intermetallic Sr3LuBi3 [R3c]; r2SCAN+rVV10; LTC in the direction of easiest heat flow at 300 K from the phonon Boltzmann equation at the r2SCAN level: 1.25 W m-1 K-1
scheelite ZrGeO4, temperature: 300; DFT (r2SCAN); LTC in the direction of easiest heat flow at 300 K from the phonon Boltzmann equation at the r2SCAN level: 15.11 W m-1 K-1; r2SCAN-BTE orientationally averaged lattice thermal conductivity at 300 K in the isotopically pure limit: 13.59 W m-1 K-1; four-phonon scattering rate of heat-carrying phonons normalized to their total rate at 300 K (Boltzmann equation, r2SCAN functional): 2.0 %; phonon mean-free-path at a normalised accumulated thermal conductivity of 0.5 at 300 K (Peierls–Boltzmann equation, r²SCAN): 33.3 nm; r2SCAN phonon thermal conductivity in the a direction at 300 K from Boltzmann transport theory: 15.11 W m-1 K-1; κ_lat,b (300 K, BTE, r2SCAN): 15.11 W m-1 K-1
Se2S [P21/c], temperature: 300; r2SCAN+rVV10; LTC in the direction of easiest heat flow at 300 K from the phonon Boltzmann equation at the r2SCAN level: 2.90 W m-1 K-1; r2SCAN-BTE orientationally averaged lattice thermal conductivity at 300 K in the isotopically pure limit: 1.26 W m-1 K-1; four-phonon scattering rate of heat-carrying phonons normalized to their total rate at 300 K (Boltzmann equation, r2SCAN functional): 23.1 %; phonon mean-free-path at a normalised accumulated thermal conductivity of 0.5 at 300 K (Peierls–Boltzmann equation, r²SCAN): 7.3 nm; r2SCAN phonon thermal conductivity in the a direction at 300 K from Boltzmann transport theory: 2.90 W m-1 K-1; κ_lat,b (300 K, BTE, r2SCAN): 0.44 W m-1 K-1
bismuth scandium telluride (BiScTe3) [Pnma], temperature: 300; r2SCAN+rVV10; LTC in the direction of easiest heat flow at 300 K from the phonon Boltzmann equation at the r2SCAN level: 1.77 W m-1 K-1; r2SCAN-BTE orientationally averaged lattice thermal conductivity at 300 K in the isotopically pure limit: 1.00 W m-1 K-1; four-phonon scattering rate of heat-carrying phonons normalized to their total rate at 300 K (Boltzmann equation, r2SCAN functional): 11.1 %; phonon mean-free-path at a normalised accumulated thermal conductivity of 0.5 at 300 K (Peierls–Boltzmann equation, r²SCAN): 26.1 nm; r2SCAN phonon thermal conductivity in the a direction at 300 K from Boltzmann transport theory: 0.75 W m-1 K-1; κ_lat,b (300 K, BTE, r2SCAN): 1.77 W m-1 K-1
intermetallic OsGa3 [P42/mnm]; DFT (r2SCAN); LTC in the direction of easiest heat flow at 300 K from the phonon Boltzmann equation at the r2SCAN level: 6.97 W m-1 K-1; κL(isotopically pure)/κL(natural) − 1 (r2SCAN, 300 K): 1.5 %
CuIn3P2Te2 [P-4m2]; DFT (r2SCAN); LTC in the direction of easiest heat flow at 300 K from the phonon Boltzmann equation at the r2SCAN level: 12.71 W m-1 K-1; κL(isotopically pure)/κL(natural) − 1 (r2SCAN, 300 K): 1.47 %
Cd2In6Sn2AsP9 [P2], temperature: 300; r2SCAN+rVV10; LTC in the direction of easiest heat flow at 300 K from the phonon Boltzmann equation at the r2SCAN level: 22.93 W m-1 K-1; r2SCAN-BTE orientationally averaged lattice thermal conductivity at 300 K in the isotopically pure limit: 23.28 W m-1 K-1; four-phonon scattering rate of heat-carrying phonons normalized to their total rate at 300 K (Boltzmann equation, r2SCAN functional): 20.0 %; phonon mean-free-path at a normalised accumulated thermal conductivity of 0.5 at 300 K (Peierls–Boltzmann equation, r²SCAN): 474.7 nm; r2SCAN phonon thermal conductivity in the a direction at 300 K from Boltzmann transport theory: 22.69 W m-1 K-1; κ_lat,b (300 K, BTE, r2SCAN): 22.93 W m-1 K-1
NaReN2 [P63/mmc], temperature: 300; DFT (r2SCAN); LTC in the direction of easiest heat flow at 300 K from the phonon Boltzmann equation at the r2SCAN level: 100.38 W m-1 K-1; r2SCAN-BTE orientationally averaged lattice thermal conductivity at 300 K in the isotopically pure limit: 71.19 W m-1 K-1; four-phonon scattering rate of heat-carrying phonons normalized to their total rate at 300 K (Boltzmann equation, r2SCAN functional): 11.3 %; phonon mean-free-path at a normalised accumulated thermal conductivity of 0.5 at 300 K (Peierls–Boltzmann equation, r²SCAN): 106.8 nm; r2SCAN phonon thermal conductivity in the a direction at 300 K from Boltzmann transport theory: 100.38 W m-1 K-1; κ_lat,b (300 K, BTE, r2SCAN): 100.38 W m-1 K-1
Cs4NiPdSbP3 [P21/m]; DFT (r2SCAN); LTC in the direction of easiest heat flow at 300 K from the phonon Boltzmann equation at the r2SCAN level: 0.66 W m-1 K-1
Ba2Sr2P2O [I4/mmm]; r2SCAN+rVV10; LTC in the direction of easiest heat flow at 300 K from the phonon Boltzmann equation at the r2SCAN level: 2.09 W m-1 K-1
Zn2AsN3 [Imm2], temperature: 300; DFT (r2SCAN); LTC in the direction of easiest heat flow at 300 K from the phonon Boltzmann equation at the r2SCAN level: 45.84 W m-1 K-1; r2SCAN-BTE orientationally averaged lattice thermal conductivity at 300 K in the isotopically pure limit: 44.10 W m-1 K-1; four-phonon scattering rate of heat-carrying phonons normalized to their total rate at 300 K (Boltzmann equation, r2SCAN functional): 4.5 %; phonon mean-free-path at a normalised accumulated thermal conductivity of 0.5 at 300 K (Peierls–Boltzmann equation, r²SCAN): 227.1 nm; r2SCAN phonon thermal conductivity in the a direction at 300 K from Boltzmann transport theory: 45.84 W m-1 K-1; κ_lat,b (300 K, BTE, r2SCAN): 41.24 W m-1 K-1
sodium silver indium selenide (NaAgIn2Se4) [P2/c]; r2SCAN+rVV10; LTC in the direction of easiest heat flow at 300 K from the phonon Boltzmann equation at the r2SCAN level: 0.99 W m-1 K-1
CaBi2O6 [P-31m]; DFT (r2SCAN); LTC in the direction of easiest heat flow at 300 K from the phonon Boltzmann equation at the r2SCAN level: 8.22 W m-1 K-1